First-principles data

compound, symmetry, system, theory, binding energy of a single interstitial Zn atom [eV], insertion voltage for a single Zn atom [V], partial atomic volume of a single added Zn atom [Å3], change in total magnetic moment of the cell on adding one Zn atom [μB]
Sc2GeN, P63/mmc, interstitial Zn, r²SCAN, -0.97, -0.48, 16.1, 0.00